When layered perovskite Rb₂MgF₄ is calculated with DFT (r2SCAN), the Mg NQCC (absolute value) is 3.76 MHz and the highest pure quadrupole resonance frequency of magnesium is 1.13 MHz.